{"compound": "Mg2N3Nb", "space_group": "C2/c", "method": "PBEsol", "cell volume V (24 atoms) [Å³]": 291.9, "volume per atom [Å³]": 12.16}
{"compound": "BrLiO2Po", "space_group": "P21/m", "method": "r2SCAN+D3(BJ)-ATM", "cell volume V [Å³]": 183.9, "number of atoms in the cell": 10}
{"compound": "Ti2Fe", "space_group": "Cmcm", "method": "HSE06", "cell volume V [Å³]": 168.3, "number of formula units Z": 4}
{"compound": "I3KP2Sr4", "space_group": "R-3m", "method": "r²SCAN", "cell volume V (hexagonal axes, Z = 3) [Å³]": 1087, "volume per atom [Å³]": 36.24}